Simulation summary

According to SevenNet-l3i5 (machine-learned potential), orthorhombic SnSiO4 (No. 20) has a volume of the unit cell of 419.8 Å³, a number of formula units Z of 4 and a volume per atom of 17.49 Å³.
According to DFT (LDA), cubic Ca3SrO4 (No. 221) has a conventional cell volume (8 atoms) of 112.2 Å³.